Calculated properties

* α-Ti [P63/mmc], dilute Hf solute: r2SCAN (remark: it replaces Ti) E_sol relative to the pure solute element 0.15 eV, solution enthalpy at the solid solubility limit 0.20 eV, relaxation volume ΔV_rel 5.2 Å³ per solute atom, maximum binding energy between the solute and a neighbouring vacancy 0.09 eV
* CaPdIn2 [Cmcm], dilute Cu solute: r2SCAN (remark: it replaces Pd; with a chemical potential of -1.08 eV for the replaced atom) E_sol relative to the pure solute element 0.15 eV
* In [I4/mmm], dilute As solute: r2SCAN (remark: it replaces In) E_sol relative to the pure solute element 0.44 eV, solution enthalpy at the solid solubility limit 1.22 eV, relaxation volume ΔV_rel -3.2 Å³ per solute atom
* Zr3Al3C5 [P63/mmc], dilute Si solute: r2SCAN (remark: it replaces Al; with a chemical potential of -0.5 eV for the replaced atom) E_sol relative to the pure solute element -0.02 eV
* Nb2AlC MAX phase [P63/mmc], dilute S solute: r2SCAN (remark: it replaces Al; with a chemical potential of -0.49 eV for the replaced atom) E_sol relative to the pure solute element 0.40 eV
* Ni4Ge3Si [P21/m, #11], Rh at infinite dilution: r2SCAN (remark: it replaces Ni; with a chemical potential of -0.53 eV for the replaced atom) E_sol relative to the pure solute element -1.24 eV
* zirconium ruthenium oxide (Zr3RuO) [Cmcm, #63], Si at infinite dilution: r2SCAN (remark: it replaces Ru; with a chemical potential of -1.31 eV for the replaced atom) E_sol relative to the pure solute element -1.54 eV
* manganese gallium germanide (MnGaGe) [P4/nmm, #129], P at infinite dilution: r2SCAN (remark: it replaces Ge; with a chemical potential of 0.0 eV for the replaced atom) E_sol relative to the pure solute element -0.42 eV